Computed values

| crystal | symmetry | case | theory | electronic heat capacity coefficient γ [mJ/(mol K²)] |
|---|---|---|---|---|
| TiF (titanium monofluoride) | No. 166 | biaxially strained by -2% in the (0001) plane | PBEsol+DMFT | 2.386 |
| RuWO5 | Amm2 | +0.75% biaxial strain in the (100) plane | PBEsol+DMFT | 5.845 |
| AlTiHf2C4 | No. 47 | - | PBEsol+DMFT | 7.520 |
| Ni3PtPd2 | No. 166 | - | PBEsol+DMFT | 59.682 |
| Au2Pd4PtIr | No. 139 | - | PBEsol+DMFT | 15.960 |
| VHfSe3Te | No. 156 | - | PBEsol+DMFT | 35.298 |
| BiVZr | No. 139 | using the ZrVSb cell parameters | PBEsol+DMFT | 5.121 |
| MoN (molybdenum mononitride) | No. 139 | using the CrN cell parameters | PBEsol+DMFT | 3.352 |
| NiAs-type cobalt monoantimonide (CoSb) | - | (11-20) facet, film thickness 7.6 Å | PBEsol+DMFT | 10.032 |
| Co3Ge2 | No. 166 | (10-11) facet, film thickness 4.2 Å | PBEsol+DMFT | 64.75 |
| Co4Ir | No. 87 | - | PBEsol+DMFT | 54.65 |
| Ru6Mo | - | film, in (001) orientation,, ≈12-Å-thick layer, film plane {210} in the underlying cubic frame, outermost Ru exchanged for Co | PBEsol+DMFT | 37.240 |
| WVS3Se | No. 156 | at a pressure of 2 GPa | PBEsol+DMFT | 12.114 |
| Al3Co4Nb | No. 139 | biaxially strained by +2% in the (001) plane | PBEsol+DMFT | 37.400 |
| IrCoLa | No. 74 | - | PBEsol+DMFT | 8.646 |
| Nb2PtS4Se2 | No. 12 | - | PBEsol+DMFT | 3.465 |